formula  space group  system  functional  remark  result
YPd2Sn2  I4/mmm  -  DFT (LDA)  -  average DOS within approximately ±0.2 eV of the Fermi level 0.537 states/eV per atom
monoclinic Cu<sub>4</sub>Mg<sub>3</sub>Y<sub>2</sub>  C2/m  -  DFT (r2SCAN)  -  bulk modulus 67 GPa
orthorhombic CrInMnS<sub>4</sub>  Imma  at 300 K  DFT (r2SCAN)  -  third-order anharmonic force in classically sampled thermal configurations as a percent of the harmonic force 18; four-phonon scattering as a percentage of all scattering of heat-carrying phonons 6; coherence contribution to lattice thermal conductivity in percent 2
orthorhombic TlCsGeCl<sub>5</sub>Br  Imm2  -  DFT (r2SCAN)  doubtful  harmonic average of the effective mass of holes over crystal directions 1.393 mₑ
monoclinic Bi<sub>2</sub>InZnBa  C2/m  -  r2SCAN+rVV10  -  average interband ε₂ between 800 and 2500 nm 22
monoclinic AuGeAs  C2  -  r2SCAN + spin-orbit coupling  -  band gap E<sub>g</sub> including spin-orbit coupling (r2SCAN) 0.27 eV
triclinic ordered Ge<sub>0.1875</sub>Si<sub>0.8125</sub>  P1  missing Si atom (VSi), site 1a at 0.5 0.56 0.81  r2SCAN with HSE06 band edges  further charges may be stable  zero-phonon line (ZPL) for hole capture at q = -1 0.70 eV; Franck–Condon shift for hole capture at charge -1 0.23 eV; avg. phonon energy (h⁺ capture at q = -1) 19 meV; lower bound to the Huang-Rhys S factor for hole capture at a centre in charge state -1 11.7; classical barrier for nonradiative hole capture in charge state -1 0.25 eV; emission maximum assuming radiative hole capture by a center of charge -1 0.47 eV
orthorhombic CoScSi<sub>2</sub>  Pnma  -  DFT (r2SCAN)  -  Co quadrupolar coupling constant C<sub>Q</sub> (absolute value) 24.7 MHz; Co NQR frequency ν<sub>NQR</sub> (highest line) 5.12 MHz